First-principles data

We ran r2SCAN meta-GGA on a neutral Pd vacancy (site 2 of 3) in Pd3NiGe4 in Pm (32-atom cell) and found that its density of states within about 0.4 eV of the Fermi level is 0.295 states/eV per atom.

We ran r²SCAN+SOC on indium-site cadmium in tetragonal BaMgPt2In in I-4m2 (1 in 5) and found that its density of states within about 0.4 eV of the Fermi level is 0.445 states/eV per atom.

We ran r2SCAN meta-GGA on Li4NbSnF12 in C2/m (remark: doubtful: the average over energy may be far from the value at the Fermi level itself, and can even change the other way) and found that its density of states within about 0.4 eV of the Fermi level is 0.456 states/eV per atom.

We ran HSE06 hybrid DFT on hexagonal Mn4AuC2As in P-6m2 and found that its density of states within about 0.4 eV of the Fermi level is 0.353 states/eV per atom, its spin polarisation near the Fermi level is -15.95 % and its largest spin moment on one atom is 3.174 μB.